Calculated properties

With r2SCAN+rVV10, we obtain for BaCuSnP [P4/nmm] a ΔE_hull of 83 meV atom⁻¹, an energy of cohesion of 3.95 eV per atom, a density of states at the Fermi energy of 0.59 per eV per atom, a band-structure Sommerfeld coefficient γ_band of 5.56 mJ/(mol K²), a D_calc of 5.78 g cm⁻³ and an E_form (SOC) of -0.612 eV per atom.

Calculations on Ba2In3Ge2 [C2/m] with DFT (r2SCAN) yield a ΔE_hull of 139 meV atom⁻¹, an energy of cohesion of 3.17 eV per atom, a density of states at the Fermi energy of 0.38 per eV per atom, a band-structure Sommerfeld coefficient γ_band of 6.30 mJ/(mol K²) and a D_calc of 6.12 g cm⁻³.

Calculations on PdPtCu2 [P4/mmm] with DFT (r2SCAN) yield a ΔE_hull of 19 meV atom⁻¹, an energy of cohesion of 4.53 eV per atom, a density of states at the Fermi energy of 0.67 per eV per atom, a band-structure Sommerfeld coefficient γ_band of 6.36 mJ/(mol K²), a D_calc of 13.32 g cm⁻³ and an E_form (SOC) of -0.128 eV per atom.

With DFT (r2SCAN), we obtain for Ce3Pd20Ge6 [Fm-3m] a ΔE_hull of 0.0 meV atom⁻¹, an energy of cohesion of 4.70 eV per atom, a density of states at the Fermi energy of 0.49 per eV per atom, a band-structure Sommerfeld coefficient γ_band of 33.9 mJ/(mol K²) and a D_calc of 10.17 g cm⁻³.

With DFT (r2SCAN), we obtain for Co3Ir [Pmmm] a ΔE_hull of 45 meV atom⁻¹, an energy of cohesion of 5.28 eV per atom, a density of states at the Fermi energy of 0.74 per eV per atom, a band-structure Sommerfeld coefficient γ_band of 6.96 mJ/(mol K²), a D_calc of 12.75 g cm⁻³ and an E_form (SOC) of 0.043 eV per atom.

With DFT (r2SCAN), we obtain for Ta4Nb2Ga3C3 [C2/c] a ΔE_hull of 6 meV atom⁻¹, an energy of cohesion of 6.93 eV per atom, a density of states at the Fermi energy of 0.39 per eV per atom, a band-structure Sommerfeld coefficient γ_band of 11.2 mJ/(mol K²), a D_calc of 11.2 g cm⁻³ and an E_form (SOC) of -0.591 eV per atom.

Calculations on PdZn2In [Cmcm] with DFT (r2SCAN) yield a ΔE_hull of 105 meV atom⁻¹, an energy of cohesion of 2.64 eV per atom, a density of states at the Fermi energy of 0.31 per eV per atom, a band-structure Sommerfeld coefficient γ_band of 2.88 mJ/(mol K²) and a D_calc of 8.59 g cm⁻³.

Calculations on Zr10Ge7 [P-31m] with DFT (r2SCAN) yield a ΔE_hull of 19 meV atom⁻¹, an energy of cohesion of 5.83 eV per atom, a density of states at the Fermi energy of 0.46 per eV per atom, a band-structure Sommerfeld coefficient γ_band of 18.4 mJ/(mol K²) and a D_calc of 7.09 g cm⁻³.

With PBEsol+DMFT, we obtain for Hf4NbS8Te2 [P3m1] (uniaxially strained by -1% along [11-20]) a linear specific heat coefficient γ of 13.28 mJ/(mol K²).

With DFT (r2SCAN), we obtain for Ti6Co2Zn [Immm] a ΔE_hull of 112 meV atom⁻¹, an energy of cohesion of 4.47 eV per atom, a density of states at the Fermi energy of 0.83 per eV per atom, a band-structure Sommerfeld coefficient γ_band of 17.64 mJ/(mol K²) and a D_calc of 5.64 g cm⁻³.

With r2SCAN+rVV10, harmonic, at constant volume, we obtain for ScH2Br [P2_1/c] a C_V(298 K) from r2SCAN harmonic phonons of 54.4 J/(mol K).

Calculations on NiSn with 3 of 10 Ni atoms replaced by Pt and 5 of 10 Sn atoms by Zn with DFT (r2SCAN) (remark: it fails the test of stability) yield a relative volume of formation of -5.99 %, a formation enthalpy of -0.2550 eV/atom and an E(compound) − E(competing phases) of 0.1273 eV/atom.

With r2SCAN+rVV10, we obtain for Cs2AgCuBr4Cl2 [I4/mmm] a ΔE_hull of 13 meV atom⁻¹, an energy of cohesion of 2.96 eV per atom, a density of states at the Fermi energy of 0.07 per eV per atom, a band-structure Sommerfeld coefficient γ_band of 1.6 mJ/(mol K²) and a D_calc of 4.70 g cm⁻³.

Calculations on the (100) surface of ZrTiSn [I4/mmm] (7.9 Å film) with PBEsol+DMFT yield a linear specific heat coefficient γ of 21.354 mJ/(mol K²).

With r2SCAN+rVV10, harmonic, at constant volume, we obtain for Y5SbTe4 [I4/mmm] a C_V(298 K) from r2SCAN harmonic phonons of 242 J/(mol K).

Calculations on Sr3In9Sn2 [Immm] with DFT (r2SCAN) yield a ΔE_hull of 33 meV atom⁻¹, an energy of cohesion of 2.79 eV per atom, a density of states at the Fermi energy of 0.39 per eV per atom, a band-structure Sommerfeld coefficient γ_band of 12.9 mJ/(mol K²), a D_calc of 6.29 g cm⁻³ and an E_form (SOC) of -0.396 eV per atom.